Simulation summary

compound, symmetry, system, theory, result
NiPtGa4, P4/mmm, -, r2SCAN meta-GGA, N(EF) including spin-orbit coupling 0.37 per eV per atom
KScSnBr6, P-31c, -, HSE06 hybrid DFT, theoretical smallest valence-to-conduction band separation at the same k-point 3.68 eV; theoretical band gap including spin-orbit coupling 3.62 eV; theoretical minimum vertical band gap in the presence of SOC 3.62 eV
2-manganese tetraphosphide, -, "(10-1)-oriented surface, P termination above P and Mn, from the bulk band edges", HSE06 hybrid DFT, valence band maximum below the vacuum level 6.1 eV
YCo6Si6, P6/mmm, -, r2SCAN meta-GGA, Y 4d partial density of states at the Fermi level per eV per Y atom 0.24; Co 3d partial density of states at the Fermi level per eV per Co atom 0.42; Si 3p partial density of states at the Fermi level per eV per Si atom 0.12